Calculated properties

crystal  symmetry  case  functional  result
CuPdTiZr  P4mm  -  r²SCAN  Cu-site Vzz -1.80 ×10²¹ V/m²; quadrupole asymmetry parameter for copper 0.00; absolute value of the nuclear quadrupole coupling constant of copper 9.55 MHz; highest zero-field quadrupole resonance frequency of the Cu nuclei 4.77 MHz
SnTi4Hf  P6/mmm  119Sn nuclear gamma resonance (NGR) spectrum  r²SCAN  isomeric shift of Sn referred to CaSnO3 or SnO2 1.38 mm/s; tin quadrupole splitting Δ 0.62 mm/s; Sn-site Vzz -7.54 ×10²¹ V/m²; quadrupole asymmetry parameter for tin 0.00